crystal; symmetry; functional; result
ZrMn4Si2; P42/mnm, #136; DFT-r2SCAN; "energy above hull (E_hull) 39 meV per atom; atomisation energy per atom 4.44 eV/atom; total DOS at the Fermi energy 0.49 per eV per atom; bare electronic specific heat coefficient γ 8.05 mJ/(mol K²); density ρ 6.14 g/cm³"
Ca2NiRhSb2; Ibam, #72; DFT-r2SCAN; "energy above hull (E_hull) 75 meV per atom; atomisation energy per atom 4.00 eV/atom; total DOS at the Fermi energy 0.56 per eV per atom; bare electronic specific heat coefficient γ 7.98 mJ/(mol K²); density ρ 5.98 g/cm³; heat of formation with spin-orbit effects included -0.768 eV/atom"